| Formula | Space group | Case | Method | Result |
|---|---|---|---|---|
| MnO | P6_3mc, #186 | - | PBEsol+DMFT | highest long-lived on-site d-electron moment in the paramagnetic (PM) phase 4.828 Bohr magnetons; largest instantaneous d-electron local moment 4.845 Bohr magnetons |
| ordered CrSb0.25P1.75 | P1, #1 | at 20 GPa | PBEsol+DMFT | highest long-lived on-site d-electron moment in the paramagnetic (PM) phase 0.119 Bohr magnetons; largest instantaneous d-electron local moment 1.827 Bohr magnetons; quasiparticle mass renormalization 1.145 |
| Ca2FeTaO6 | P4/mmm, #123 | - | PBEsol+DMFT | highest long-lived on-site d-electron moment in the paramagnetic (PM) phase 4.599 Bohr magnetons; largest instantaneous d-electron local moment 4.637 Bohr magnetons |
| HfTaNb2C2 | P3m1, #156 | - | PBEsol+DMFT | highest long-lived on-site d-electron moment in the paramagnetic (PM) phase 0.068 Bohr magnetons; largest instantaneous d-electron local moment 1.684 Bohr magnetons; quasiparticle mass renormalization 1.028 |